| compound | space group | functional | ε2^inter(3 eV) | ε2^inter(5 eV) |
|---|---|---|---|---|
| hexagonal ScPd₂Al₃ | P6/mmm, No. 191 | DFT-r2SCAN | 14 | 7.0 |